Computed values

- a-Si₀.₈₂Al₀.₁₈O₁.₃₂N₀.₃₉: r2SCAN+rVV10 (remark: a learned potential made the glass) vibrational entropy at room temperature 1.56 k_B per atom, zero-point vibrational energy (ZPVE) 104 meV/atom
- hexagonal zirconium ruthenium arsenide Zr₆RuAs₂ in No. 189: r2SCAN energy above the convex hull 62 meV/atom, atomization energy per atom 5.95 eV/atom, density of states at the Fermi energy 1.07 per eV per atom, γ_bare 22.77 mJ/(mol K²), mass per unit volume 7.40 g/cm3
- tetragonal lanthanum cobalt tin antimonide LaCo₂SnSb in No. 129: r2SCAN energy above the convex hull 197 meV/atom, atomization energy per atom 4.26 eV/atom, density of states at the Fermi energy 0.74 per eV per atom, γ_bare 8.75 mJ/(mol K²), mass per unit volume 8.26 g/cm3, formation enthalpy with spin-orbit coupling -0.417 eV/atom
- orthorhombic La₂ZnGa₃ intermetallic in No. 69: r2SCAN energy above the convex hull 17 meV/atom, atomization energy per atom 3.68 eV/atom, density of states at the Fermi energy 0.55 per eV per atom, γ_bare 7.86 mJ/(mol K²), mass per unit volume 6.39 g/cm3
- monoclinic copper iron bromide Cu₂FeBr₆ in No. 15: r2SCAN+U+rVV10 energy above the convex hull 84 meV/atom, density of states at the Fermi energy 0.27 per eV per atom, γ_bare 5.76 mJ/(mol K²), mass per unit volume 4.41 g/cm3
- monoclinic copper aluminum selenide CuAl₅Se₈ in No. 5: r2SCAN isochoric molar heat capacity at 50 K 99 J/(mol K), isochoric molar heat capacity at 100 K 195 J/(mol K), isochoric molar heat capacity at 200 K 284 J/(mol K), isochoric molar heat capacity at 298 K 315 J/(mol K), isochoric molar heat capacity at 600 K 340 J/(mol K), isochoric molar heat capacity at 1000 K 346 J/(mol K)
- Ti6HfAl in P-6m2, +1% biaxial strain in the (0001) plane, other dimensions held: PBEsol+DMFT Sommerfeld coefficient γ 22.184 mJ/(mol K²)
- tetragonal yttrium titanium iridium phosphide Y₂TiIr₄P₃ in No. 115: r2SCAN energy above the convex hull 95 meV/atom, atomization energy per atom 6.29 eV/atom, density of states at the Fermi energy 0.59 per eV per atom, γ_bare 13.9 mJ/(mol K²), mass per unit volume 10.98 g/cm3, formation enthalpy with spin-orbit coupling -1.115 eV/atom